DFT results

According to r2SCAN+D4, P4Se3 (Pnma) has a cell volume V of 754.6 Å³ and a number of formula units Z of 4.
At the DFT (r2SCAN) level, YLuO3 (P6_3/mmc) shows a unit cell volume (10 atoms) of 146.3 Å³.
At the DFT (r2SCAN) level, AuHf (Cmcm) shows a volume of the conventional unit cell (Z = 4) of 158.5 Å³ and a volume per atom of 19.81 Å³.
At the DFT (r2SCAN) level, Zr2SiO6 (P2/c) shows a unit cell volume of 864.0 Å³ and a number of atoms in the cell of 72.